First-principles data

| Crystal | Space group | Method | Remark | Result |
|---|---|---|---|---|
| cubic HfO2 | Fm-3m | vdW-DF-C09 | - | unit cell volume 128.3 Å³; number of atoms in the cell 12 |
| GaBAs2 | P-4m2 | TPSS | - | unit cell volume (4 atoms) 72.96 Å³ |
| Hg1 O3 Pb1 | R32 | r²SCAN | - | unit cell volume (hexagonal axes) 439.4 Å³; number of atoms in the cell 30 |
| As1 Nb1 P1 | C2/m | PET-OMat-S+D3(BJ) (machine-learned potential) | - | volume of the unit cell (12 atoms) 202.9 Å³ |
| Se3 Te2 | Cc | rev-vdW-DF2 | - | volume of the conventional unit cell (Z = 4) 694.3 Å³; volume per atom 34.71 Å³ |
| sodium hexafluorotantalate (NaTaF6) | R-3 | r²SCAN | - | cell volume V (hexagonal axes) 406.1 Å³; number of formula units Z 3 |
| SrLa4Se5 | I4/mmm | r²SCAN | - | conventional cell volume 576.1 Å³; number of formula units Z 2 |
| Hf2 In1 P1 | P6_3/mmc | r2SCAN+rVV10 | - | cell volume V (Z = 2) 162.7 Å³ |
| AgPb2SbTe4 | P4/mmm | r²SCAN | - | cell volume V (Z = 1) 252.8 Å³ |
| Cs2K2CdAsP | R3m | WC | - | unit cell volume (hexagonal axes, Z = 3) 851.2 Å³ |
| As2 Hf1 Ir2 Zr1 | P-4m2 | r2SCAN0 | - | cell volume V 112.0 Å³; number of atoms in the cell 6 |
| KLuO2 | R-3m | r²SCAN | - | conventional cell volume (hexagonal axes, Z = 3) 182.5 Å³; volume per atom 15.21 Å³ |
| TaVN | P4/nmm | WC | - | volume of the conventional unit cell 68.48 Å³; number of atoms in the cell 6; volume per atom 11.41 Å³ |
| O2 Sc2 Se1 | P6_3/mmc | r2SCAN+rVV10 | - | cell volume (Z = 2) 141.8 Å³; volume per atom 14.18 Å³ |
| Ag1 K2 Sb1 | Cmcm | MACE-MPA-0 (machine-learned potential) | - | unit cell volume (16 atoms) 556.5 Å³ |
| Bi3 Br1 I2 Sr6 | C2/m | HSE | - | unit cell volume (24 atoms) 972.5 Å³ |
| half-Heusler ErPdSb | - | r²SCAN | - | cell volume V (Z = 4) 279.9 Å³ |
| K3 O6 Rb2 Te1 | C2/m | r²SCAN | - | volume of the conventional unit cell (Z = 2) 451.2 Å³; volume per atom 18.80 Å³ |
| hexagonal europic chloride | - | MACE-MPA-0 (machine-learned potential) | doubtful: it relaxed to a cell whose proportions differ from the given one's by over 8% | cell volume V 229.8 Å³; number of formula units Z 2; volume per atom 28.73 Å³ |
| NaCl-type cerium(III) nitride | - | r²SCAN | - | unit cell volume 131.1 Å³; number of atoms in the cell 8 |
| Ca1 Ga1 P1 | P4/nmm | r²SCAN | - | volume of the unit cell (Z = 2) 140.3 Å³ |
| Al5 Co2 Cu6 Se12 | P-4m2 | GGA-PBEsol | - | cell volume 504.3 Å³; number of formula units Z 1 |
| CdZn3S4 | R3m | r²SCAN | - | cell volume (hexagonal axes) 502.6 Å³; number of atoms in the cell 24 |
| Mo1 S2 Se2 Ti1 | P-6m2 | PBE+D3(BJ) | - | cell volume V 114.0 Å³; number of atoms in the cell 6; volume per atom 19.00 Å³ |
| Bi1 Cd1 In1 Mg1 | Pmmm | DFT-LDA | - | unit-cell volume 96.15 Å³; number of formula units Z 1 |
| Cd3SeTe2 | Pmm2 | rev-vdW-DF2 | - | volume of the unit cell (Z = 2) 406.2 Å³ |
| moly disilicide (MoSi2) | Cmcm | r²SCAN | - | cell volume (12 atoms) 162.9 Å³ |
| Al1 Pd2 Sr2 | C2/c | r²SCAN | - | unit cell volume 488.2 Å³; number of atoms in the cell 20 |
| cubic dimagnesium germanide | - | DFT-LDA | - | cell volume 250.6 Å³; number of atoms in the cell 12 |
| Cl6 Pb1 Pd1 | R-3m | BEEF-vdW | doubtful: it relaxed to a cell whose proportions differ from the given one's by over 8% | conventional cell volume (hexagonal axes, 24 atoms) 732.3 Å³ |
| Be1 P2 Si1 | Pna2_1 | r²SCAN | - | conventional cell volume 267.2 Å³; number of atoms in the cell 16 |
| Ge1 Te3 | P4/mmm | GGA-PBEsol | - | unit cell volume (4 atoms) 115.5 Å³ |